DFT results

[r²SCAN] tetragonal Mg2NbPt3 (P4/mmm): energy above hull = 18 meV/atom, cohesive energy = 5.31 eV/atom, states at Fermi level = 0.40 per eV per atom, unenhanced Sommerfeld coefficient = 5.64 mJ/(mol K²), density = 12.81 g/cm³, formation energy with spin-orbit coupling = -0.800 eV/atom
[r²SCAN] monoclinic CaAu2P (Cm): energy above hull = 83 meV/atom, cohesive energy = 3.76 eV/atom, states at Fermi level = 0.43 per eV per atom, unenhanced Sommerfeld coefficient = 4.08 mJ/(mol K²), density = 8.88 g/cm³, formation energy with spin-orbit coupling = -0.694 eV/atom
[r²SCAN] a-CoP (atomic ratio Co:P = 88:12) (remark: a learned potential made the glass; some cells are partly ordered): vibrational entropy at 300 K = 3.51 k_B per atom, zero-point energy = 38.1 meV/atom
[r²SCAN] monoclinic BaAuGa11 (C2/m): energy above hull = 158 meV/atom, cohesive energy = 2.92 eV/atom, states at Fermi level = 0.34 per eV per atom, unenhanced Sommerfeld coefficient = 10.4 mJ/(mol K²), density = 7.10 g/cm³, formation energy with spin-orbit coupling = -0.103 eV/atom
[r²SCAN] monoclinic Sc2Rh2Zn (C2/c): energy above hull = 137 meV/atom, cohesive energy = 4.86 eV/atom, states at Fermi level = 0.54 per eV per atom, unenhanced Sommerfeld coefficient = 6.35 mJ/(mol K²), density = 6.92 g/cm³
[PBEsol+DMFT] tetragonal Zr4FeCo3 (I4/mmm): electronic heat capacity coefficient γ = 41.160 mJ/(mol K²)
[r²SCAN] YAl7N8 (Cm): vibrational entropy (50 K) = 5 J/(mol K), vibrational entropy (100 K) = 27 J/(mol K), vibrational entropy (200 K) = 102 J/(mol K), vibrational entropy (298 K) = 189 J/(mol K), vibrational entropy (600 K) = 405 J/(mol K), vibrational entropy (1000 K) = 592 J/(mol K)
[r²SCAN+rVV10] melt-quenched amorphous Si–B–O–N (20 at.% Si, 19.2 at.% B, 45 at.% O and 15.8 at.% N) (remark: a learned potential made the glass): vibrational entropy at 300 K = 1.50 k_B per atom, zero-point energy = 119 meV/atom
[r²SCAN+rVV10] monoclinic Tb2ErIn3Te6 (C2/m) (remark: 4f levels left out): energy above hull = 20 meV/atom, states at Fermi level = 0.017 per eV per atom, unenhanced Sommerfeld coefficient = 0.5 mJ/(mol K²), density = 6.68 g/cm³, formation energy with spin-orbit coupling = -1.119 eV/atom
[r²SCAN, harmonic] tetragonal TaPd (P4/nmm): ratio of the lowest phonon gap's upper edge to its lower (1 if there is no gap) by r2SCAN = 1, zero-point energy by r2SCAN = 25.7 meV per atom, vibrational entropy at 298 K by r2SCAN = 73.8 J/(mol K)
[r²SCAN] orthorhombic BaNiSn2 (Cmmm): energy above hull = 59 meV/atom, cohesive energy = 3.79 eV/atom, states at Fermi level = 0.58 per eV per atom, unenhanced Sommerfeld coefficient = 5.48 mJ/(mol K²), density = 6.82 g/cm³, formation energy with spin-orbit coupling = -0.488 eV/atom
[PBEsol+DMFT] Ti2Al (P-62m): electronic heat capacity coefficient γ = 5.310 mJ/(mol K²)
[r²SCAN] HfMoSb4 (Cm): energy above hull = 0.0 meV/atom, cohesive energy = 3.93 eV/atom, states at Fermi level = 0.07 per eV per atom, unenhanced Sommerfeld coefficient = 1.02 mJ/(mol K²), density = 9.12 g/cm³, formation energy with spin-orbit coupling = -0.238 eV/atom
[r²SCAN] La3CrC3 (Cmcm): energy above hull = 48 meV/atom, cohesive energy = 5.65 eV/atom, states at Fermi level = 0.33 per eV per atom, unenhanced Sommerfeld coefficient = 5.53 mJ/(mol K²), density = 6.33 g/cm³
[r²SCAN] triclinic SrAg(SO4)2 (P-1): vibrational entropy (50 K) = 28 J/(mol K), vibrational entropy (100 K) = 84 J/(mol K), vibrational entropy (200 K) = 178 J/(mol K), vibrational entropy (298 K) = 252 J/(mol K), vibrational entropy (600 K) = 414 J/(mol K), vibrational entropy (1000 K) = 553 J/(mol K)
[r²SCAN+U] monoclinic NaAc2MnO6 (P21/c): energy above hull = 62 meV/atom, states at Fermi level = 0.65 per eV per atom, unenhanced Sommerfeld coefficient = 15.3 mJ/(mol K²), density = 7.88 g/cm³, formation energy with spin-orbit coupling = -2.754 eV/atom
[r²SCAN] cubic Hf2Mn (Fd-3m): isochoric heat capacity (50 K) = 28.8 J/(mol K), isochoric heat capacity (100 K) = 54.9 J/(mol K), isochoric heat capacity (200 K) = 68.7 J/(mol K), isochoric heat capacity (298 K) = 72.0 J/(mol K), isochoric heat capacity (600 K) = 74.1 J/(mol K), isochoric heat capacity (1000 K) = 74.7 J/(mol K)
[r²SCAN] Nb12In3Sn (Pmmm): energy above hull = 27 meV/atom, cohesive energy = 5.57 eV/atom, states at Fermi level = 1.49 per eV per atom, unenhanced Sommerfeld coefficient = 56.3 mJ/(mol K²), density = 8.77 g/cm³, formation energy with spin-orbit coupling = -0.096 eV/atom
[r²SCAN] trigonal LaMgGaGe2 (P3m1): energy above hull = 29 meV/atom, cohesive energy = 3.84 eV/atom, states at Fermi level = 0.03 per eV per atom, unenhanced Sommerfeld coefficient = 0.40 mJ/(mol K²), density = 5.32 g/cm³
[r²SCAN] orthorhombic HfTi2Ga (Cmcm): energy above hull = 40 meV/atom, cohesive energy = 4.98 eV/atom, states at Fermi level = 0.91 per eV per atom, unenhanced Sommerfeld coefficient = 8.56 mJ/(mol K²), density = 7.93 g/cm³, formation energy with spin-orbit coupling = -0.334 eV/atom
[r²SCAN, quasi-harmonic to first order, at constant pressure, with the electrons' part, if any] Y3HfN4 (Cmmm): heat capacity at constant pressure at 300 K by r2SCAN = 166.4 J/(mol K)
[GGA-PBEsol] orthorhombic HfTaAl2 (Cmmm): lowest optical phonon at the zone centre (negative if imaginary) = 71.93 cm⁻¹, mean linear thermal expansion coefficient at 300 K = 7.849 10⁻⁶/K, mean Grüneisen parameter at 300 K = 1.472, heat capacity at constant pressure at 300 K = 94.20 J/(mol K), entropy at 298.15 K = 124.48 J/(mol K)
[r²SCAN] tetragonal BaCa2MgRh (P4/mmm): energy above hull = 59 meV/atom, cohesive energy = 2.89 eV/atom, states at Fermi level = 0.74 per eV per atom, unenhanced Sommerfeld coefficient = 8.70 mJ/(mol K²), density = 3.48 g/cm³
[r²SCAN+rVV10] monoclinic C4H6O6Zn (P21/c): isochoric heat capacity (50 K) = 34 J/(mol K), isochoric heat capacity (100 K) = 87 J/(mol K), isochoric heat capacity (200 K) = 148 J/(mol K), isochoric heat capacity (298 K) = 194 J/(mol K), isochoric heat capacity (600 K) = 287 J/(mol K), isochoric heat capacity (1000 K) = 345 J/(mol K)
[r²SCAN] orthorhombic Y6Co2In (Immm): energy above hull = 13 meV/atom, cohesive energy = 4.29 eV/atom, states at Fermi level = 0.67 per eV per atom, unenhanced Sommerfeld coefficient = 14.13 mJ/(mol K²), density = 5.47 g/cm³
[PET-OMAD-S (machine-learned potential)] cubic TiRuNiAl (F-43m): lowest optical phonon at the zone centre (negative if imaginary) = 191.7 cm⁻¹, mean linear thermal expansion coefficient at 300 K = 9.530 10⁻⁶/K, mean Grüneisen parameter at 300 K = 1.876, heat capacity at constant pressure at 300 K = 92.00 J/(mol K), entropy at 298.15 K = 108.44 J/(mol K)
[r²SCAN, quasi-harmonic to first order, at constant pressure, with the electrons' part, if any] rhombohedral Sc2PS (R-3m): heat capacity at constant pressure at 300 K by r2SCAN = 91.2 J/(mol K)
[PBEsol+DMFT] rhombohedral Ir4Ni (R-3m): electronic heat capacity coefficient γ = 15.655 mJ/(mol K²)
[r²SCAN] orthorhombic CuMnSnS4 (Imma): energy above hull = 3 meV/atom, cohesive energy = 3.81 eV/atom, states at Fermi level = 0.29 per eV per atom, unenhanced Sommerfeld coefficient = 4.76 mJ/(mol K²), density = 4.50 g/cm³, formation energy with spin-orbit coupling = -0.638 eV/atom
[r²SCAN] monoclinic Zr3TiSn (P21/c): energy above hull = 73 meV/atom, cohesive energy = 5.27 eV/atom, states at Fermi level = 0.83 per eV per atom, unenhanced Sommerfeld coefficient = 9.75 mJ/(mol K²), density = 6.75 g/cm³, formation energy with spin-orbit coupling = -0.266 eV/atom
[PBEsol+DMFT] orthorhombic TiV2C2 (Immm), (010) slab, 4.0 Å film: electronic heat capacity coefficient γ = 14.270 mJ/(mol K²)
[r²SCAN] tetragonal EuPt2Si2 (I4/mmm): energy above hull = 73 meV/atom, cohesive energy = 5.57 eV/atom, states at Fermi level = 0.67 per eV per atom, unenhanced Sommerfeld coefficient = 7.95 mJ/(mol K²), density = 11.16 g/cm³, formation energy with spin-orbit coupling = -0.985 eV/atom